Simulation summary

According to r2SCAN meta-GGA, CaCuAu4Zn2 in R-3m, rhombohedral has a Ca 3d contribution to N(EF) in states per eV per Ca atom of 0.40, a Cu 3d contribution to N(EF) in states per eV per Cu atom of 0.098, an Au 5d contribution to N(EF) in states per eV per Au atom of 0.062 and a Zn 3d contribution to N(EF) in states per eV per Zn atom of 0.006. According to r2SCAN meta-GGA, La4RhIn12 in Im-3m, cubic has a La 5d contribution to N(EF) in states per eV per La atom of 0.41, a La 4f contribution to N(EF) in states per eV per La atom of 0.091, a Rh 4d contribution to N(EF) in states per eV per Rh atom of 0.36, an In 5s contribution to N(EF) in states per eV per In atom of 0.056 and an In 5p contribution to N(EF) in states per eV per In atom of 0.20.